Crystal	Space group	experiment	Functional	Result
cubic perovskite potassium manganese fluoride	-	C44 = 25.6 GPa (cubic, single crystal, Brillouin scattering)	vdW-DF3-opt2	elastic stiffness c33 120 GPa; elastic stiffness c44 24.2 GPa; elastic stiffness c66 24.2 GPa
BaFInTe$_2$	#123	-	r²SCAN	elastic stiffness c33 91.53 GPa; elastic stiffness c44 19.30 GPa; Poisson's ratio (Voigt–Reuss–Hill average) 0.299; polycrystalline longitudinal sound velocity 3.600 km s⁻¹; aggregate shear-wave velocity V$_S$ 1.929 km s⁻¹; elastic-constant Debye temperature T$_D$ 206.0 K
Al$_4$Ge$_2$La$_2$Rh	#139	-	GGA-PBEsol	elastic stiffness c33 183.9 GPa; elastic stiffness c44 48.25 GPa; Poisson's ratio (Voigt–Reuss–Hill average) 0.238; polycrystalline longitudinal sound velocity 5.266 km s⁻¹; aggregate shear-wave velocity V$_S$ 3.087 km s⁻¹; elastic-constant Debye temperature T$_D$ 373.0 K
TaNi2P2	P-3m1	-	GGA-PBEsol	elastic stiffness c33 311.3 GPa; elastic stiffness c44 56.67 GPa; unscreened plasma energy averaged over polarisation directions 4.947 eV; free-carrier plasma energy in the ab plane 4.656 eV; Drude plasma frequency for light polarized along c 5.483 eV; ρ$_{0λ}$ averaged over transport directions 10.07 10⁻¹⁶ Ω m²
Ni$_3$Sn$_4$	#12	-	BEEF-vdW	elastic stiffness c33 150 GPa; elastic stiffness c44 56.2 GPa; elastic stiffness c66 41.7 GPa
RuAl5	P-3m1	-	r²SCAN	elastic stiffness c33 208.3 GPa; elastic stiffness c44 54.71 GPa; Poisson's ratio (Voigt–Reuss–Hill average) 0.258; polycrystalline longitudinal sound velocity 6.866 km s⁻¹; aggregate shear-wave velocity V$_S$ 3.923 km s⁻¹; elastic-constant Debye temperature T$_D$ 522.3 K
3C-silicon carbide	#216	C44 = 256 GPa (cubic)	revPBE	elastic stiffness c33 376 GPa; elastic stiffness c44 235 GPa; elastic stiffness c66 235 GPa
BaGeIr	#129	-	GGA-PBEsol	elastic stiffness c33 12.01 GPa; elastic stiffness c44 9.80 GPa; Poisson's ratio (Voigt–Reuss–Hill average) 0.190; polycrystalline longitudinal sound velocity 2.547 km s⁻¹; aggregate shear-wave velocity V$_S$ 1.576 km s⁻¹; elastic-constant Debye temperature T$_D$ 171.7 K
CuOSc$_2$Zr	#123	-	GGA-PBEsol	elastic stiffness c33 289.3 GPa; elastic stiffness c44 64.62 GPa; unscreened plasma energy averaged over polarisation directions 3.598 eV; free-carrier plasma energy in the ab plane 3.103 eV; Drude plasma frequency for light polarized along c 4.424 eV; ρ$_{0λ}$ averaged over transport directions 15.03 10⁻¹⁶ Ω m²